DFT results

DFT-r2SCAN run on Ca3In4Ge2 in P-62m, No. 189 finished: first-neighbor distance r(In–Ge) = 2.84 Å, distance between nearest indium atoms = 3.02 Å, first-neighbor distance r(Ca–In) = 3.18 Å
DFT-HSE06 run on Mg2Cr3VS8 in R-3m, No. 166 finished: theoretical direct band gap = 2.04 eV
DFT-r2SCAN run on Gd3BiTa12O36 in Cm, No. 8 finished: density = 8.66 g/cm^3, energy above the convex hull of competing phases = 3 meV atom⁻¹, cohesive energy per atom = 7.24 eV per atom
DFT-r2SCAN run on MgCu2Al in Fm-3m, No. 225 finished: N_3d(EF) of Cu in states/(eV·Cu atom) = 0.060, N_3p(EF) of Al in states/(eV·Al atom) = 0.39
DFT-HSE06 run on SiTe2 in P21/c, No. 14 finished: theoretical direct band gap = 1.70 eV, theoretical Eg^SOC = 1.24 eV, theoretical spin-orbit-corrected direct band-gap energy = 1.70 eV
DFT-r2SCAN run on NbPdAs2 in Pnma finished: L* = 75, CIELAB a* = 1, b* value = 1, CIELAB chroma C* = 1
r2SCAN+rVV10 run on Ag2TaXeF11 in P1, No. 1 finished: ΔHf = -2.0 eV per atom
Meep, on r2SCAN run on LaRh5Si2 in Immm, No. 71 finished: wire-grid polarisation extinction ratio for 248 nm light = 23.2 dB, WGP transmission T (λ = 248 nm) = 44 %
MACE-MPA-0 (machine-learned potential) run on AgCuMgSnTe4 in I-4, No. 82 finished: lowest zone-center optical phonon frequency (negative if imaginary) = 38.61 cm-1
r2SCAN+rVV10 run on melt-quenched amorphous ZrO2-HfO2-TiO2-La2O3 (36.6 mol% HfO2, 17.8 mol% TiO2 and 4.7 mol% La2O3, balance ZrO2) (remark: a learned potential made the glass; this method failed its lab check; its conductivities tend to be low) finished: κ at 300 K in the Allen-Feldman model = 0.895 W/mK, thermal diffusivity at 300 K = 0.357 mm²/s
DFT-r2SCAN run on La3Au9In2 in Immm, No. 71 finished: elastic stiffness C44 = 26.7 GPa, elastic stiffness C55 = 6.4 GPa, elastic stiffness C66 = 20.0 GPa
DFT-r2SCAN run on ZrAgInSn in Pmmm, No. 47 finished: B0 = 95 GPa
r2SCAN with spin–orbit coupling run on LaInO3 in P63/mmc, No. 194, n-type carriers finished: Seebeck coefficient at 600 K and a carrier concentration of 1e+18 cm⁻³ = -469 uV/K, Seebeck coefficient at 600 K and a carrier concentration of 1e+19 cm⁻³ = -275 uV/K, Seebeck coefficient at 600 K and a carrier concentration of 1e+20 cm⁻³ = -110 uV/K
r2SCAN+rVV10 with HSE06 band edges run on CdTe, substitutional chlorine on the tellurium site (remark: further charges may be stable) finished: (1+/0) defect level above the top of the valence band = 1.56 eV, (1+/0) defect level below the bottom of the conduction band = 0.01 eV; vs measured: CdTe (F-43m): defect level below the conduction band 28 meV (for Cl, donor, Cl on Te site, halogen-compensated semi-insulating, transient EBC drift mobility); CdTe (zinc blende, F-43m): defect level below the conduction band 0.014 eV (for Cl, donor, Cl on Te site, charge state +)
DFT-r2SCAN run on BaAu2AlGe in P4/nmm, No. 129 finished: mean Ba Bader volume = 25.1 Å3, mean Au Bader volume = 29.0 Å3, mean Al Bader volume = 10.5 Å3, mean Ge Bader volume = 19.6 Å3
DFT-HSE06 run on Zr2AlN in R-3m, (11-20) surface, 4.8 Å film (remark: doubtful: it includes the strain energy of another functional's geometry) finished: specific surface energy = 1.9 J/m^2
DFT-r2SCAN run on Zr5Au4In in P4/mmm, No. 123 finished: free-carrier plasma frequency = 5.15 eV, root-mean-square Fermi velocity = 4.81 ×10⁵ m/s, ρ·λ = 9.65 ×10⁻¹⁶ Ω m², smallest intraband plasma frequency = 4.03 eV, largest principal value of ωp = 5.63 eV, resistivity scaling figure of merit ρλ for the best axis = 7.99 ×10⁻¹⁶ Ω m²
r2SCAN+rVV10 run on C17H19N in P-1, No. 2 finished: conduction-band density-of-states effective mass = 2.4 m₀, effective density of states for electrons at T = 300 K = 9.5e+19 cm⁻³, energy difference between the first and second conduction bands = 0.06 eV, effective mass of holes = 8.5 m₀, hole density-of-states effective mass = 7.1 m₀, 300 K effective density of valence-band states NV = 4.7e+20 cm⁻³
DFT-r2SCAN run on (0001)-oriented SrMg2P2 surface in P-3m1, No. 164, top layer Mg, then P, from the bulk band edges finished: surface IP = 4.0 eV
DFT-r2SCAN run on ZrFeRhGa in F-43m, No. 216, at 6 gigapascals finished: lowest zone-center optical phonon frequency (negative if imaginary) = 202.3 cm-1
DFT-r2SCAN run on BaAg4Zn4 in I4/m, No. 87 finished: Ba 5p electron count per atom (filled states) = 6.0, Ba 5p-band center vs. EF (occupied states) = -14.37 eV, Ag 4d electron count per atom (filled states) = 9.9, Ag 4d-band center vs. EF (occupied states) = -5.09 eV, Zn 3d electron count per atom (filled states) = 10, Zn 3d-band center vs. EF (occupied states) = -7.54 eV
DFT-r2SCAN run on Y2NiPdGa4 in Amm2, No. 38 finished: Ga 4s electron count per atom (filled states) = 1.1, Ga 4s-band center vs. EF (occupied states) = -6.64 eV, Ga 4p electron count per atom (filled states) = 2.3, Ga 4p-band center vs. EF (occupied states) = -2.85 eV
GFN1-xTB (tight binding) run on SnGe5C2 in R3m, No. 160, under biaxial strain of -0.75% in the (0001) plane finished: DOS within ~0.2 eV of EF = 0.123 states/eV per atom, strain energy = 0.794 meV atom⁻¹, mean in-plane normal stress in the tension-positive convention = -0.996 GPa
SCAN0 run on MgPb3TeS2Se in P1, No. 1 finished: theoretical energy band gap = 1.9 eV